Calculated properties

| compound | space group | system | theory | remark | result | expt. |
|---|---|---|---|---|---|---|
| Pt2Co3Cu | P2/m | - | PET-OMat-S (machine-learned potential) | - | GH 87.70 GPa; Young's modulus (Voigt–Reuss–Hill average) 226.1 GPa; Hill-averaged Poisson ratio 0.289; polycrystalline P-wave velocity 4.669 km/s; aggregate shear-wave velocity VS 2.543 km/s; Debye temperature (elastic) 360.4 K | - |
| CoCuK2F6 | P4/mmm | - | r2SCAN+U | - | electron occupation of the 3p subshell per potassium atom 6.0; occupied K 3p band centre relative to EF -12.83 eV; electron occupation of the 3d subshell per copper atom 9.2; occupied Cu 3d band centre relative to EF -2.67 eV; electron occupation of the 3d subshell per cobalt atom 7.1; occupied Co 3d band centre relative to EF -3.52 eV | - |
| SrLi2Y3S6 | C2/m | - | HSE | - | theoretical band gap 0.0 eV | - |
| InScYN3 | Imm2 | uniaxial strain ε = +1.5% along [001] | PET-OMat-S (machine-learned potential) | - | average volume per atom 13 Å³/atom | - |
| α-dinickel orthosilicate | - | - | r²SCAN | - | ρ 4.95 g/cc; energy relative to the most stable decomposition products 6 meV/atom; cohesive energy Ec 5.58 eV/atom | density 4.921 g/cm³ (olivine, from X-ray cell) |
| elemental manganese | Im-3m | - | r²SCAN | - | electron occupation of the 3d subshell per manganese atom 5.6; occupied Mn 3d band centre relative to EF -3.58 eV | - |
| ThLi8O6 | R-3 | - | r²SCAN | - | electron density-of-states effective mass 0.70 m_e; electron effective density of states (Nc) at 300 K 1.5e+19 cm^-3; energy separation to the next conduction band 0.95 eV; hole effective mass mp* 3.1 m_e; hole DOS effective mass 7.6 m_e; VB effective density of states at 300 K 5.2e+20 cm^-3 | - |
| Li2CeI8 | C2/m | - | r2SCAN+rVV10 | - | Vzz(Li) 0.025 ×10²¹ V/m²; electric field gradient asymmetry η at the lithium nucleus 0.66; magnitude of CQ(Li) 0.024 MHz; highest ν_NQR(Li) 0.013 MHz | - |
| C4H10HgS2 | C2/c | - | r2SCAN+rVV10 | - | distance to the convex hull 56 meV/atom; cohesive energy Ec 3.76 eV/atom; ρ 3.02 g/cc; ΔHf (incl. SOC) -0.163 eV/atom | - |
| Na2KH3Cl6 | C2/m | - | r²SCAN | doubtful | harmonic mean of the directional hole effective masses 1.360 m_e | - |
| ZnSrGe2O6 | R-3 | - | PBEsol+D3(BJ)+U | doubtful | harmonic mean of the directional hole effective masses 1.929 m_e | - |
| ScAg2F5 | Immm | - | r²SCAN | - | lattice parameter a 4.023 angstrom; length of lattice vector b 5.645 angstrom; c lattice constant 10.17 angstrom; ρ 5.116 g/cc; mean nearest-neighbour (NN) spacing 2.119 angstrom; minimum distance from F to its nearest neighbors 2.006 angstrom | - |
| AlZnZr2 | Cmmm | - | r²SCAN | - | electron occupation of the 4d subshell per zirconium atom 3.3; occupied Zr 4d band centre relative to EF -1.68 eV; electron occupation of the 3d subshell per zinc atom 9.9; occupied Zn 3d band centre relative to EF -7.21 eV; electron occupation of the 3p subshell per aluminum atom 2.4; occupied Al 3p band centre relative to EF -2.55 eV | - |
| BeMgPH | P3m1 | - | r²SCAN | - | average volume per atom 12 Å³/atom | - |
| orthorhombic Zn2SnO4(001) [spinel (100)] with a cubic ScAl3(110) overlayer | - | - | r2SCAN+rVV10 | - | closest atomic contact across the interface 1.84 angstrom; potential step due to the interface dipole -0.21 eV | - |
| Ga2HgGe2Si4Se2 | P-3m1 | - | TASK | - | theoretical smallest vertical gap minus fundamental gap at the TASK level 0.02 eV | - |
| SnNS | P21/c | p-type transport | r2SCAN + SOC | - | Seebeck coefficient at 900 K and a carrier concentration of 1e+18 cm⁻³ 678 μV K⁻¹; Seebeck coefficient at 900 K and a carrier concentration of 1e+19 cm⁻³ 480 μV K⁻¹; Seebeck coefficient at 900 K and a carrier concentration of 1e+20 cm⁻³ 285 μV K⁻¹; Seebeck coefficient at 900 K and a carrier concentration of 1e+21 cm⁻³ 117 μV K⁻¹ | - |
| iodine dioxide fluoride | P212121 | (101) surface, terminated by F over O | r2SCAN+rVV10 | - | out-of-plane displacement of outer fluorine atoms (positive away from the slab centre) 0.01 angstrom | - |
| Sr4SBr6 | P42/nmc | - | r2SCAN+rVV10 | - | shortest Sr–S distance 2.86 angstrom; shortest Sr–Br distance 3.05 angstrom | - |
| PdLiRb2Br6 | R-3m | - | r2SCAN+rVV10 | - | average volume per atom 29 Å³/atom | - |
| CsNdCuTe3 | Cmcm | wavelength: 1550, thickness: 10 | r²SCAN | - | minimum plasma frequency over polarization directions 0.91 eV; plasma frequency anisotropy ωp,mid/ωp,max along the principal axes 0.67; R(1550 nm) 61 %; −ε1/ε2 at 1550 nm 1.31; lightness index L* 52; a* -2 | - |
| Si2Se | Cmcm | 300 K | r2SCAN+rVV10 | - | lattice heat conductivity 20 W/(m·K); isotopically pure lattice thermal conductivity 22 W/(m·K); lattice thermal conductivity of a polycrystal with 100 nm grains 12 W/(m·K); lattice component of thermal diffusivity 13 mm²/s; isochoric volumetric heat capacity 1.53 MJ/(m³ K); heat-capacity-weighted anharmonic linewidth-to-frequency ratio in percent 0.63 | - |
| CsRbAuAs | P21/m | - | r2SCAN+rVV10 | - | Vzz(Cs) -7.87 ×10²¹ V/m²; electric field gradient asymmetry η at the cesium nucleus 0.63; magnitude of CQ(Cs) 0.652 MHz; highest ν_NQR(Cs) 0.134 MHz; Vzz(Rb) -1.79 ×10²¹ V/m²; electric field gradient asymmetry η at the rubidium nucleus 0.19 | - |
| Cu3MnO4 | Fmmm | - | rMS-RPBEl | - | magnetic moment 0.7 μB/atom | - |
| PdPtZrSc | F-43m | (110) surface, 9.3 Å thick | r²SCAN | - | mean nearest-neighbour (NN) spacing 2.716 angstrom; slab thickness between the outermost nuclei 7.320 angstrom; min. internuclear distance 2.656 angstrom | - |
| TlCu2ZrF8 | C2/m | - | r2SCAN+U | - | average volume per atom 16 Å³/atom | - |
| Bi2Ba3F | Cmcm | - | r2SCAN+rVV10 | metallic, and in good metals electrons carry most of the heat | Pugh's ductility index (B/G) 1.85; longitudinal acoustic velocity 2.97 km/s; transverse sound velocity 1.67 km/s; average speed of sound 1.86 km/s; Debye temperature 168 K; minimum lattice thermal conductivity κ_min 0.32 W/(m·K) | - |
| TaGaMnO6 | P42nm | - | r2SCAN+U | - | electron occupation of the 3d subshell per manganese atom 4.7; centroid of the occupied Mn 3d PDOS (E_VBM = 0) -4.26 eV; electron occupation of the 4s subshell per gallium atom 0.5; centroid of the occupied Ga 4s PDOS (E_VBM = 0) -6.40 eV; electron occupation of the 4p subshell per gallium atom 0.7; centroid of the occupied Ga 4p PDOS (E_VBM = 0) -4.44 eV | - |
| Zn2AuSrGe | I4mm | - | MS2 | - | theoretical band gap 0.0 eV | - |
| CaCu12 | I4/mmm | - | r²SCAN | - | average Bader volume of Ca 12.6 Å³; average Bader volume of Cu 13.0 Å³ | - |
| tungsten(IV) sulfide | P63/mmc | Au interstitial migration, bulk 2H, singly positive | HSE | r2SCAN's barrier changed by -0.10 eV from the smaller supercell to the larger, so it may not be converged in the cell's size | migration barrier in the (0 0 1) plane 0.28 eV | - |
| C17H9ClN2O2 | P-1 | - | r2SCAN+rVV10 | - | distance to the convex hull 276 meV/atom; cohesive energy Ec 5.54 eV/atom; ρ 1.59 g/cc | - |